Calculated properties

1. AuCuAgY₃Te₆ [No. 143], temperature: 900, bands: hse06, carriers: holes, doping: 19: strained cells' levels (r2SCAN, without spin-orbit coupling) valence-band deformation potential 2.0 eV